Simulation summary

Cu<sub>2</sub>PbSrO<sub>2</sub>S<sub>2</sub> (space group P3m1, trigonal) was studied in r2SCAN+rVV10, where its density equals 5.983 g/cm³, its mean distance to the nearest neighbour equals 2.121 Å, its lattice constant a equals 3.793 Å, its lattice constant c equals 11.54 Å and its mean distance from the Cu site to its first shell of neighbours equals 1.926 Å.
Within r2SCAN meta-GGA, WTiB (space group Cmcm, orthorhombic) is found to have a density of 10.95 g/cm³, an energy above competing phases of 7 meV/atom, a cohesive energy of 6.89 eV/atom and a states at Fermi level of 0.45 per eV per atom.
BeSiBiSb (space group Cc, monoclinic) was studied in r2SCAN meta-GGA, where its density equals 5.905 g/cm³, its mean distance to the nearest neighbour equals 2.502 Å, its lattice constant a equals 8.360 Å, its lattice constant b equals 8.362 Å, its lattice constant c equals 7.240 Å and its β of the conventional cell equals 125.2 °.
SnCoBi<sub>2</sub>O<sub>6</sub> (space group Pc, monoclinic) was studied in r2SCAN+U+rVV10, where its density equals 8.75 g/cm³ and its energy above competing phases equals 41 meV/atom.
Within r2SCAN meta-GGA, Ni<sub>2</sub>Co<sub>3</sub>Y (space group P6/mmm, hexagonal) is found to have a density of 7.78 g/cm³.
GaSiTe (space group R-3m, rhombohedral) was studied in r2SCAN+rVV10, where its density equals 4.69 g/cm³, its energy above competing phases equals 25 meV/atom and its cohesive energy equals 3.70 eV/atom.
Be<sub>3</sub>B (space group Pnma, orthorhombic) was studied in r2SCAN meta-GGA, where its density equals 2.07 g/cm³, its energy above competing phases equals 101 meV/atom, its cohesive energy equals 4.34 eV/atom and its states at Fermi level equals 0.15 per eV per atom.
ordered Hf<sub>0.5</sub>Zr<sub>0.5</sub>Cr<sub>2</sub> (space group P-3m1, trigonal) was studied in r2SCAN meta-GGA, where its density equals 8.926 g/cm³, its mean distance to the nearest neighbour equals 2.617 Å, its lattice constant a equals 5.044 Å, its lattice constant c equals 8.066 Å and its mean distance from the Cr site to its 6 nearest neighbours equals 2.508 Å.